Simulation summary

| Formula | Space group | System | Functional | Remark | Result |
|---|---|---|---|---|---|
| Ba2SrTe3 | P-3m1 | mobile electrons | HSE06 with spin–orbit coupling | - | Seebeck coefficient at 900 K and a carrier concentration of 1e+18 cm⁻³ -626 uV/K; Seebeck coefficient at 900 K and a carrier concentration of 1e+19 cm⁻³ -428 uV/K; Seebeck coefficient at 900 K and a carrier concentration of 1e+20 cm⁻³ -235 uV/K; Seebeck coefficient at 900 K and a carrier concentration of 1e+21 cm⁻³ -76 uV/K |
| ThRh2B2C | I4/mmm | hole carriers | r2SCAN with spin–orbit coupling | The undoped crystal's own electrons and holes change the coefficient by 10 μV/K or more up to 10²¹ per cm³ at 300 K, up to 10²¹ at 600 K and up to 10²¹ at 900 K, and the second set's often at heavier doping and lower temperature too. Those values, of which some even have their sign reversed, hang on the overlap, and on giving electrons and holes the same relaxation time. r2SCAN can close a real gap | Seebeck coefficient at 600 K and a carrier concentration of 1e+18 cm⁻³ -1 uV/K; Seebeck coefficient at 600 K and a carrier concentration of 1e+19 cm⁻³ -1 uV/K; Seebeck coefficient at 600 K and a carrier concentration of 1e+20 cm⁻³ -1 uV/K; Seebeck coefficient at 600 K and a carrier concentration of 1e+21 cm⁻³ -1 uV/K |
| ordered Zr0.25Ti0.75Ir | P4/mmm | - | DFT-r2SCAN | - | 4d-projected local density of states at the Fermi level per eV per zirconium atom 0.52; 3d-projected local density of states at the Fermi level per eV per titanium atom 0.62; 5d-projected local density of states at the Fermi level per eV per iridium atom 0.24 |
| MgScInTe3 | Cmcm | - | r2SCAN+rVV10 | - | elastic constant C44 1.1 GPa; elastic constant C55 24.6 GPa; elastic constant C66 24.7 GPa |
| Y2MgZn4Al3 | P-4m2 | - | DFT-r2SCAN | - | elastic constant C11 134 GPa; elastic constant C12 35.9 GPa; elastic constant C13 58.7 GPa; elastic constant C33 117 GPa; elastic constant C44 48.2 GPa; elastic constant C66 53.1 GPa |
| Mn4As3 | C2/m | - | DFT-r2SCAN | - | DOS(EF) 0.28 per eV per atom |
| Ag2SnTe2Se | Cmc21 | - | r2SCAN+rVV10 | - | EFG tensor eigenvalue Vzz for Se -25.2 ×10²¹ V/m²; ηQ(Se) 0.69 |
| Ca3BN3 (110) [P4/mmm] grown on LaCuOSe (101) [P4/nmm] | - | - | r2SCAN+rVV10 with HSE06 band edges | - | valence-band offset (Ca3BN3 minus LaCuOSe) 0.333 eV; conduction-band offset (Ca3BN3 minus LaCuOSe) -1.00 eV |
| TiAlGe | Cmcm | - | DFT-r2SCAN | - | per-atom electron population of the occupied Ti(3d) states 3.1; occupied Ti 3d band center relative to the Fermi level -1.88 eV; per-atom electron population of the occupied Al(3p) states 2.2; occupied Al 3p band center relative to the Fermi level -3.95 eV; per-atom electron population of the occupied Ge(4s) states 1.4; occupied Ge 4s band center relative to the Fermi level -8.94 eV |
| Ba3Rh4In4 | I-43m | - | DFT-r2SCAN | - | shear modulus of elasticity 26.7 GPa; Young's modulus E 71.0 GPa; Poisson coefficient 0.33; calculated density 7.50 g cm⁻³; bulk modulus B 70.6 GPa; universal elastic anisotropy index 0.21 |
| KInSi2O6 | C2/c | - | DFT-r2SCAN | - | average volume per atom 12.3 Å³/atom |
| Zn2P4O12·8H2O | P-1 | - | r2SCAN shifted to the HSE06 gap | - | direct absorption onset at α = 1 μm⁻¹ 7.77 eV; calculated optical absorption onset relative to Eg 0.81 eV; direct absorption onset at α = 10 μm⁻¹ 8.85 eV; absorption coefficient at 589 nm from direct transitions 0.00 per μm; theoretical maximum power conversion efficiency of a 0.5 μm thick solar cell from direct absorption 0.0 % |
| ordered Hg0.5Mg0.5S | P3m1 | - | DFT-PBEsol | - | Debye temperature from elastic wave velocities 209.2 K |
| cubic dysprosium oxide | - | Ca atom occupying a Dy lattice site (Ca_{Dy}), 8a site at x = 0, y = 0, z = 0, growth conditions giving the lowest defect formation energy | r2SCAN with HSE06 band edges | further charges may be stable | E_form at the VBM (q = +1) 1.74 eV; E_form at the VBM (q = 0) 1.55 eV; E_form at the VBM (q = -1) 2.53 eV |
| AlPSe4 | P-42c | - | r2SCAN and r2SCAN+rVV10 | signs depend on the cell's orientation | r41 (ionic) -1.33 pm/V; r63 (ionic) -0.44 pm/V |
| YZrB4 (11-20) | P6/mmm | 4.8 Å thick | DFT-HSE06 | - | density of electronic states g(E) within roughly 0.2 eV on either side of the Fermi level 0.204 states/eV per atom |
| Ca2AsP3N8 | P1 | - | DFT-HSE06 | doubtful: it includes the strain energy of another functional's geometry | ΔH_mix relative to CaP2N4 (Cc) and CaAs2N4 (Cc) 8.777 meV atom⁻¹ |
| LiGa(NH2)4 | P21 | - | r2SCAN+rVV10 | - | incompressibility 16 GPa |
| Ta2CrCu | Fm-3m | - | DFT-r2SCAN | - | calculated density 13.38 g cm⁻³; mean NN distance 2.680 Å; lattice parameter a 6.189 Å; ⟨d⟩ from the Cu site to its 8 NNs 2.680 Å |
| hexagonal molybdenum ditelluride | - | Y atom occupying a Mo lattice site (Y_{Mo}), 1 out of 8 | r2SCAN+rVV10 | - | substitutional energy -0.40 eV |
| NaC2N3 | P21/c | - | DFT-r2SCAN | - | conduction-band density-of-states effective mass 8.9 m_e; effective density of states in the conduction band at 300 K 6.7e+20 cm^-3; energy offset of the second conduction band from the first 0.00 eV; valence-band hole effective mass 11 m_e; valence-band density-of-states effective mass 7.8 m_e; hole effective density of states (Nv) at 300 K 5.5e+20 cm^-3 |
| CrIn2Se2S2 | Imma | treated as non-magnetic | DFT-PBEsol | - | density of electronic states g(E) within roughly 0.4 eV on either side of the Fermi level 0.801 states/eV per atom; E − E(FM start) 814.2 meV per Cr atom |
| Ca2BiSb2 | Immm | - | DFT-r2SCAN | - | lowest zone-center optical phonon frequency (negative if imaginary) 55.81 cm^-1 |
| AlSb (100) [F-43m] grown on CdZnTe2 (001) [P-4m2] [zincblende (100)], lattice match 4 | - | - | r2SCAN+rVV10 | not checked against measurements | valence-band offset (AlSb minus CdZnTe2) 0.00 eV; conduction-band offset (AlSb minus CdZnTe2) 0.13 eV |
| Rb3PaPu3S8 | R-3m | - | r2SCAN+rVV10 shifted to the HSE06 gap | - | calculated optical absorption onset relative to Eg 0.00 eV; direct absorption onset at α = 10 μm⁻¹ 1.68 eV; absorption coefficient at 589 nm from direct transitions 0.58 per μm; theoretical maximum power conversion efficiency of a 0.5 μm thick solar cell from direct absorption 27.3 % |
| ordered Cs0.5Rb0.5SrBi | P4mm | - | r2SCAN+rVV10 | - | ΔE_hull 15 meV atom⁻¹; cohesive energy per atom 2.65 eV atom⁻¹; calculated density 4.67 g cm⁻³; spin-orbit-corrected formation energy per atom -0.865 eV atom⁻¹ |
| PbGa4S4 | Pa-3 | - | HSEsol | - | calculated band gap 2.35 eV |
| LiCu3TiTe4 | P-43m | - | DFT-r2SCAN | - | magnetic moment per atom 0.00 μB per atom |
| RbTe3 | C2/m | - | r2SCAN+rVV10 shifted to the HSE06 gap | - | n∞ 4.30; electronic dielectric constant 18.5; double refraction at long wavelengths 0.972; birefringence at a wavelength of 589 nm 3.586; direct absorption onset at α = 1 μm⁻¹ 0.59 eV |
| Ba2CuO2Cl | R-3m | - | DFT-r2SCAN | - | shear modulus of elasticity 15.5 GPa; Young's modulus E 41.9 GPa; Poisson coefficient 0.35; calculated density 4.48 g cm⁻³; bulk modulus B 46.8 GPa; universal elastic anisotropy index 0.54 |
| indium gallium zinc oxide | R3m | Li atom occupying an In lattice site (Li_{In}) | r2SCAN with HSE06 band edges | - | E_ZPL (electron capture, initial charge -1) 1.74 eV; mean phonon energy Eph for capture of an electron by the -1 charge state 47 meV; classical nonradiative multiphonon (NMP) barrier for electron capture in charge state -1 0.15 eV |
| Cu3V(PO4)4 | Pm | - | DFT-r2SCAN | - | incompressibility 59 GPa |